First-principles data

formula; space group; functional; plasma frequency [eV]; rms Fermi velocity [×10⁵ m/s]; resistivity times mean free path [×10⁻¹⁶ Ω m²]; lowest plasma frequency [eV]; highest plasma frequency [eV]; resistivity times mean free path along best axis [×10⁻¹⁶ Ω m²]
Pt5CdP; #123; r2SCAN meta-GGA; 4.37; 5.32; 15.6; 4.24; 4.44; 15.6